r2SCAN predicts that Rh2MgAs (space group #123) has a principal component of the electric field gradient at the magnesium site of -1.95 ×10²¹ V/m², an EFG asymmetry parameter η at the Mg site of 0.00, a magnitude of the Mg quadrupole coupling constant of 9.36 MHz, a highest nuclear quadrupole resonance frequency of magnesium of 2.81 MHz, a principal component of the electric field gradient at the rhodium site of -6.20 ×10²¹ V/m² and an EFG asymmetry parameter η at the Rh site of 0.53.
r2SCAN gives Ga4Pd3NiLa2 (space group #115) a principal component of the electric field gradient at the lanthanum site of -2.00 ×10²¹ V/m², an EFG asymmetry parameter η at the La site of 0.96, a magnitude of the La quadrupole coupling constant of 9.98 MHz, a highest nuclear quadrupole resonance frequency of lanthanum of 1.93 MHz, a principal component of the electric field gradient at the nickel site of 1.85 ×10²¹ V/m² and an EFG asymmetry parameter η at the Ni site of 0.00.
r2SCAN predicts that ScRb2Si4O10F (space group #11) has a principal component of the electric field gradient at the scandium site of 4.41 ×10²¹ V/m², an EFG asymmetry parameter η at the Sc site of 0.09, a magnitude of the Sc quadrupole coupling constant of 23.4 MHz and a highest nuclear quadrupole resonance frequency of scandium of 5.02 MHz.
r²SCAN+rVV10 predicts that Np2YRb3Te6 (space group #12) has a principal component of the electric field gradient at the yttrium site of -0.30 ×10²¹ V/m² and an EFG asymmetry parameter η at the Y site of 0.46.
r2SCAN gives Ti4NbPt5 (space group P4/mmm) a principal component of the electric field gradient at the niobium site of 1.10 ×10²¹ V/m², an EFG asymmetry parameter η at the Nb site of 0.00, a magnitude of the Nb quadrupole coupling constant of 8.50 MHz and a highest nuclear quadrupole resonance frequency of niobium of 1.42 MHz.
r2SCAN gives Zr6As2S (space group #12) a principal component of the electric field gradient at the arsenic site of -4.41 ×10²¹ V/m², an EFG asymmetry parameter η at the As site of 0.89, a magnitude of the As quadrupole coupling constant of 33.1 MHz, a highest nuclear quadrupole resonance frequency of arsenic of 18.6 MHz, a principal component of the electric field gradient at the sulfur site of 1.61 ×10²¹ V/m² and an EFG asymmetry parameter η at the S site of 0.47.
r²SCAN+rVV10 predicts that YNaTeS (space group #160) has a principal component of the electric field gradient at the tellurium site of 4.61 ×10²¹ V/m², an EFG asymmetry parameter η at the Te site of 0.00, a principal component of the electric field gradient at the sulfur site of -1.11 ×10²¹ V/m², an EFG asymmetry parameter η at the S site of 0.00, a magnitude of the S quadrupole coupling constant of 1.87 MHz and a highest nuclear quadrupole resonance frequency of sulfur of 0.934 MHz.
r2SCAN predicts that Al2Au6Ag (space group #38) has a principal component of the electric field gradient at the silver site of -4.80 ×10²¹ V/m², an EFG asymmetry parameter η at the Ag site of 0.28, a principal component of the electric field gradient at the aluminum site of 2.34 ×10²¹ V/m², an EFG asymmetry parameter η at the Al site of 0.75, a magnitude of the Al quadrupole coupling constant of 8.30 MHz and a highest nuclear quadrupole resonance frequency of aluminum of 2.29 MHz.